Computed values

Sr₃Ag₂Al₇(0001) surface (space group R3̄m, #166), outermost layer Sr, subsurface 3 Al; r2SCAN meta-GGA; E_vac − EF 1.72 eV
spinel FeSc₂S₄(110) surface, outermost layer half a plane of ScS₂, subsurface FeScS₂; r2SCAN meta-GGA; E_vac − EF 4.90 eV
Bi4As3S (space group Pm), (100) surface, ending in 2 Bi over S; r2SCAN+rVV10; E_vac − EF 3.92 eV
B2 WMo (space group Pm-3m), (100) surface, ending in W over Mo; r2SCAN meta-GGA; E_vac − EF 4.06 eV
D022 vanadium trialuminide(001) surface, outermost layer 2 Al, subsurface VAl; r2SCAN meta-GGA; E_vac − EF 4.21 eV
Pd₃Al(101) surface (space group I4/mcm, #140), 8.9 Å film; GGA-PBEsol; E_vac − EF 4.92 eV
ordered NbPtIn₀.₇₅Ga₀.₂₅(101) surface (space group I4̄2m, #121); r2SCAN+rVV10; E_vac − EF 4.30 eV
IrRhZnGa(110) surface (space group F4̄3m, #216), 6.3 Å film; rev-vdW-DF2; E_vac − EF 5.09 eV
Ti₆Mn₅Pt(011) surface (space group Immm, #71), outermost layer Ti, subsurface Mn; r2SCAN meta-GGA; E_vac − EF 3.58 eV
Ba₅P₉(010) surface (space group Fdd2, #43), outermost layer Ba, subsurface 2 P; r2SCAN+rVV10; E_vac − EF 2.35 eV
Ti3O (space group Pmma), (011) surface; r2SCAN meta-GGA; E_vac − EF 3.80 eV
FeRu2B (space group P63/mmc), (10-10) surface; r2SCAN meta-GGA; E_vac − EF 4.64 eV
La5Au2 (space group C2/c), (20-1) surface; r2SCAN meta-GGA; E_vac − EF 3.02 eV
Ge₂C(100) surface (space group I4̄m2, #119), 3.5 Å film; r2SCAN meta-GGA; E_vac − EF 4.71 eV